DFT-r2SCAN predicts that Ca2C (calcium carbide) (P4/mmm) has a unit-cell volume (Z = 2) of 170.2 Å³. DFT-r2SCAN predicts that TlCoCrSe3 (P21/m) has a conventional cell volume of 287.3 Å³ and a number of formula units Z of 2.